Simulation summary

[DFT (r2SCAN)] BaCaAu2Ge2 [P-3m1]: colour CIELAB (L*) = 74, colour CIELAB (a*) = -1, colour CIELAB (b*) = -5, colour CIELAB (C*) = 5